Within r2SCAN-L, LuFCl2 (space group C2/c) is found to have a unit cell volume of 310.4 Å³ and a number of atoms in the cell of 16.
Within DFT-r2SCAN, monoclinic Ba2P7Br (space group P2_1/m) is found to have a unit cell volume of 525.6 Å³, a number of atoms in the cell of 20 and a volume per atom of 26.28 Å³.